Computed values

## Cd₄MgO₅(210) surface (#82), O-terminated, with MgCd₄O₃ beneath, from the bulk band edges
HSE06 results
valence band maximum below the vacuum level: 6.61 eV

## MgSc2HfS6 (R3), holes
r2SCAN + SOC results
peak τ-scaled power factor σS²/τ at 300 K: 7.4 ×10¹⁰ W/(m K² s)
peak τ-scaled power factor σS²/τ at 600 K: 24 ×10¹⁰ W/(m K² s)
peak τ-scaled power factor σS²/τ at 900 K: 37 ×10¹⁰ W/(m K² s)